Simulation summary

compound  space group  case  theory  remark  net moment [μB per atom]  experimental value
Ca5Pt3  I4/mcm  -  r²SCAN  -  0.00  -
pyrochlore Yb$_{2}$Sn$_{2}$O$_{7}$  -  -  r²SCAN  -  0.18  -
LaCrZr$_{2}$N$_{4}$  #63  -  r²SCAN  -  0.00  -
Sc$_{2}$Cr$_{3}$Si$_{4}$  #14  -  r²SCAN  -  0.24  -
V2HfMoO8  Cmm2  -  r²SCAN  doubtful: the run may have ended in a false, metastable or unconverged electronic or spin state  0.30  -
RbLuMgS$_{3}$  #63  -  r²SCAN  -  0.00  -
MgMn$_{4}$O$_{8}$  #6  -  r2SCAN+U  -  0.00  -
C$_{9}$H$_{11}$MnN$_{9}$O$_{2}$  #15  -  r2SCAN+rVV10  -  0.16  -
FeSc$_{2}$TaS$_{6}$  #141  -  r2SCAN+rVV10  -  0.00  -
ScCo$_{2}$Sn  #225  pressurized to 5 GPa  HSE  -  0.72  ScCo2Sn (Fm-3m) at ambient pressure: saturation moment per atom = 0.255 μB (at 4.2 or 5 K)
Cu$_{2}$FeO$_{2}$(BO$_{3}$)  #14  -  HSE  -  0.00  -
Li5Se5U  C2/m  -  r²SCAN  -  0.00  -
Y6MnAl2  P-62m  -  r²SCAN  -  0.04  -
Fe$_{3}$Ga$_{2}$  #166  -  r²SCAN  -  1.31  -
Co$_{3}$Si  #221  (111) biaxial strain, ε = +0.75%  r²SCAN  -  1.14  -
CdSb2Te4  R-3m  -  r2SCAN+rVV10  -  0.00  -